DFT results

Fe9LaNb2 (space group No. 166) by DFT (r2SCAN) -> energy above hull 85 meV/atom, cohesive energy 4.83 eV/atom, states at Fermi level 0.75 per eV per atom, unenhanced Sommerfeld coefficient 21.4 mJ/(mol K²), density 7.92 g/cm³
Co5LaP2 (space group No. 71) by DFT (r2SCAN) -> energy above hull 186 meV/atom, cohesive energy 4.74 eV/atom, states at Fermi level 0.67 per eV per atom, unenhanced Sommerfeld coefficient 12.72 mJ/(mol K²), density 7.84 g/cm³
Au4Ba3Si4 (space group No. 12) by DFT (r2SCAN) -> energy above hull 55 meV/atom, cohesive energy 4.08 eV/atom, states at Fermi level 0.49 per eV per atom, unenhanced Sommerfeld coefficient 12.8 mJ/(mol K²), density 8.12 g/cm³, formation energy with spin-orbit coupling -0.600 eV/atom
LaS3Zr (space group No. 63) by DFT (r2SCAN) -> energy above hull 28 meV/atom, cohesive energy 5.88 eV/atom, states at Fermi level 0.29 per eV per atom, unenhanced Sommerfeld coefficient 3.45 mJ/(mol K²), density 4.87 g/cm³